Computed values

crystal  space group  system  method  electronic heat capacity coefficient γ [mJ/(mol K²)]
GaZnTi2  #123  (001)-plane biaxial strain: +1.2%  PBEsol+DMFT  13.084